Computed values

When C<sub>9</sub>H<sub>5</sub>F<sub>3</sub>MoO<sub>3</sub> (P1, triclinic) is calculated with rVV10, the lowest optical phonon at the zone centre (negative if imaginary) is 39.08 cm⁻¹. We ran DFT-PBEsol on W<sub>2</sub>RuPt (I4/mmm, tetragonal) and found that its lowest optical phonon at the zone centre (negative if imaginary) is 129.3 cm⁻¹, its resistivity from phonons at 300 K (in the basal plane) is 8.758 μΩ cm, its resistivity from phonons at 300 K (along c) is 11.05 μΩ cm, its electron-phonon coupling constant λ is 0.364 and its electrons' mean free path at 300 K is 11.32 nm. When V<sub>4</sub>CrFe (P4/mmm, tetragonal) ((001) biaxial strain, ε = +2%) is calculated with DFT-PBEsol, the lowest optical phonon at the zone centre (negative if imaginary) is 105.7 cm⁻¹. We ran DFT-r2SCAN on Ra2YSbO6 (Immm) (on the lattice of Ra2YBiO6) and found that its lowest optical phonon at the zone centre (negative if imaginary) is 79.55 cm⁻¹, its mean electronic relative permittivity is 4.040 and its long-wavelength refractive index (mean over directions) is 2.010. When Ba2CuAgCd2S5 (Cm) (+2.25% biaxial strain in the (001) plane) is calculated with DFT-PBEsol, the lowest optical phonon at the zone centre (negative if imaginary) is 37.13 cm⁻¹. When WMoS<sub>4</sub> (P-6m2, hexagonal) (-3% uniaxial deformation along [11-20]) is calculated with PET-OMAD-S+D3(BJ) (machine-learned potential), the lowest optical phonon at the zone centre (negative if imaginary) is 33.05 cm⁻¹. When Sc<sub>2</sub>InN<sub>3</sub> (Cmcm, orthorhombic) is calculated with DFT-PBEsol, the lowest optical phonon at the zone centre (negative if imaginary) is 119.4 cm⁻¹, the mean lattice thermal conductivity at 300 K is 13.01 W/(m K) and the mean lattice thermal conductivity at 300 K with a single isotope of each element is 13.02 W/(m K). We ran DFT-PBEsol on Ti<sub>3</sub>Mo<sub>2</sub>Pt (P4/mmm, tetragonal) and found that its lowest optical phonon at the zone centre (negative if imaginary) is 69.50 cm⁻¹. We ran DFT-PBEsol on TiV<sub>2</sub>MoO<sub>6</sub> (R3, rhombohedral) ((11-20) biaxial strain, ε = +1.2%) and found that its lowest optical phonon at the zone centre (negative if imaginary) is 157.5 cm⁻¹. We ran SevenNet-l3i5 (machine-learned potential) on MgRh<sub>2</sub>PdB (P4/mmm, tetragonal) and found that its lowest optical phonon at the zone centre (negative if imaginary) is 74.10 cm⁻¹. We ran DFT-HSE06 on hexagonal strontium aluminate (P6<sub>3</sub>22, hexagonal) (at the lattice parameters of BaAl<sub>2</sub>O<sub>4</sub>) and found that its lowest optical phonon at the zone centre (negative if imaginary) is -103.1 cm⁻¹. We ran DFT-HSE06 on Cu2AlBSe4 (I-4) (+1.5% uniaxial strain along [001]) and found that its lowest optical phonon at the zone centre (negative if imaginary) is 67.96 cm⁻¹. We ran PET-MAD-S 1.6 (machine-learned potential) on Ba<sub>2</sub>CuO<sub>3</sub> (Immm, orthorhombic) and found that its lowest optical phonon at the zone centre (negative if imaginary) is 92.63 cm⁻¹. When W2NbB2 (P4/mbm) is calculated with DFT-PBEsol, the lowest optical phonon at the zone centre (negative if imaginary) is 97.35 cm⁻¹, the resistivity from phonons at 300 K (in the basal plane) is 25.09 μΩ cm, the resistivity from phonons at 300 K (along c) is 40.56 μΩ cm, the electron-phonon coupling constant λ is 0.808 and the electrons' mean free path at 300 K is 3.786 nm. We ran DFT-HSE06 on Zr<sub>2</sub>Cd (I4/mmm, tetragonal) and found that its lowest optical phonon at the zone centre (negative if imaginary) is 95.01 cm⁻¹. When CaZr<sub>2</sub>Ru<sub>2</sub> (I4/mmm, tetragonal) is calculated with DFT-PBEsol, the lowest optical phonon at the zone centre (negative if imaginary) is 83.07 cm⁻¹. When 1T-TaS2 (P-3m1) (-1.2% biaxial strain in the (0001) plane) is calculated with DFT (LDA), the lowest optical phonon at the zone centre (negative if imaginary) is 236.2 cm⁻¹. We ran DFT-PBEsol on TaNbMo<sub>6</sub> (P4/mmm, tetragonal) and found that its lowest optical phonon at the zone centre (negative if imaginary) is 135.1 cm⁻¹. We ran DFT (LDA) on IrPtGe (F-43m) and found that its lowest optical phonon at the zone centre (negative if imaginary) is 166.2 cm⁻¹. We ran DFT-r2SCAN on W<sub>4</sub>Nb<sub>3</sub>Mo (Cm, monoclinic) ((001) biaxial strain, ε = +0.75%) and found that its lowest optical phonon at the zone centre (negative if imaginary) is 144.0 cm⁻¹. We ran MEAM (force field) on fluorite-type platinum dialuminide (-1.2% uniaxial deformation along [111]) and found that its lowest optical phonon at the zone centre (negative if imaginary) is 340.6 cm⁻¹. When inverse perovskite Ti<sub>3</sub>InN is calculated with SG4, the lowest optical phonon at the zone centre (negative if imaginary) is 172.4 cm⁻¹. When magnesium boron nitride (P4/mmm, tetragonal) is calculated with DFT-PBEsol, the lowest optical phonon at the zone centre (negative if imaginary) is 145.3 cm⁻¹. We ran DFT-r2SCAN on TaAu<sub>2</sub> (P6/mmm, hexagonal) and found that its lowest optical phonon at the zone centre (negative if imaginary) is 44.63 cm⁻¹.